Computed values

At the r²SCAN level, La13Ni2Al4 (No. 71) shows a density of 5.56 g/cm3, a cohesive energy (E_coh) of 4.09 eV/atom and a density of states at the Fermi level of 1.097 per eV per atom.

At the r²SCAN+rVV10 level, NaAgHgO2 (Cmcm) shows a density of 7.98 g/cm3, a cohesive energy (E_coh) of 2.85 eV/atom and a density of states at the Fermi level of 0.114 per eV per atom.

At the GGA-PBE level, Ta2N3 (Pnma) shows a density of 10.64 g/cm3, an energy above the convex hull of competing phases of 279 meV per atom, a cohesive energy (E_coh) of 7.21 eV/atom and a density of states at the Fermi level of 0.16 per eV per atom.

At the r²SCAN level, BaCrPa2N5 (No. 71) shows a density of 9.33 g/cm3, an energy above the convex hull of competing phases of -32 meV per atom and a cohesive energy (E_coh) of 6.27 eV/atom.

At the r²SCAN level, ZrTiGa (No. 194) shows a density of 6.44 g/cm3, a cohesive energy (E_coh) of 4.87 eV/atom and a density of states at the Fermi level of 0.91 per eV per atom.

Experiment gives Ga (Cmce) a cohesive energy of 2.78 eV per atom (0 K). Experiment gives Ga (alpha (A11), Cmce) a density of 5.91 g/cm³. According to r²SCAN, Ga (No. 166) has a density of 6.26 g/cm3, a cohesive energy (E_coh) of 2.74 eV/atom and a density of states at the Fermi level of 0.32 per eV per atom.

At the r²SCAN+rVV10 level, RbCeO2F (P4/mmm) shows a density of 5.16 g/cm3 and a cohesive energy (E_coh) of 5.63 eV/atom.

At the r²SCAN level, Li3NiH5 (P4/mmm) shows a density of 1.98 g/cm3, a cohesive energy (E_coh) of 2.69 eV/atom and a density of states at the Fermi level of 0.11 per eV per atom.

According to r²SCAN, Ca2EuTaO6 (No. 148) has a density of 6.14 g/cm3, an energy above the convex hull of competing phases of 52 meV per atom and a cohesive energy (E_coh) of 6.38 eV/atom.

According to r²SCAN, Hf6RuSb2 (No. 189) has a density of 12.45 g/cm3, an energy above the convex hull of competing phases of 13 meV per atom, a cohesive energy (E_coh) of 6.05 eV/atom and a density of states at the Fermi level of 0.63 per eV per atom.

Experiment gives HgTe (F-43m) a density of 8.081 g/cm³ (single crystal, 290 K). At the r²SCAN+D4 level, HgTe (I41/amd) shows a density of 9.20 g/cm3, an energy above the convex hull of competing phases of 265 meV per atom and a density of states at the Fermi level of 0.56 per eV per atom.

According to r²SCAN, Li4CuZnO4 (No. 25) has a density of 3.86 g/cm3, an energy above the convex hull of competing phases of 56 meV per atom and a cohesive energy (E_coh) of 3.96 eV/atom.

At the r²SCAN+rVV10 level, PbFe2Se4 (No. 87) shows a density of 6.12 g/cm3 and a cohesive energy (E_coh) of 3.77 eV/atom.

At the r²SCAN level, LiTh3AsO5 (No. 166) shows a density of 9.13 g/cm3, an energy above the convex hull of competing phases of 720 meV per atom, a cohesive energy (E_coh) of 6.39 eV/atom and a density of states at the Fermi level of 0.22 per eV per atom.

According to GGA-PBE, Li7O2Br3 (Cmmm) has a density of 2.92 g/cm3, an energy above the convex hull of competing phases of 62 meV per atom and a cohesive energy (E_coh) of 3.45 eV/atom.

According to r²SCAN, HfNbB2 (No. 123) has a density of 9.33 g/cm3, a cohesive energy (E_coh) of 6.88 eV/atom and a density of states at the Fermi level of 0.31 per eV per atom.